Computed values

[r2SCAN] AsNbSi in P4/nmm, #129: plasma energy = 2.1 eV, root mean square Fermi speed = 0.44 ×10⁶ m/s, states of both spins at Fermi level = 0.15 per eV per atom, electron phonon coupling lambda = 0.16, transport electron phonon coupling = 0.18, phonon energy below which half of the transport coupling lies = 20 meV